Computed values

| Crystal | Theory | Remark | Theoretical Tauc gap [eV] | Refractive index at 633 nm |
|---|---|---|---|---|
| amorphous Ge₀.₄Ti₀.₂₇Ga₀.₂₅Ta₀.₀₈Ox | r2SCAN with HSE06's shift | a learned potential made the glass | 4.535 | 1.938 |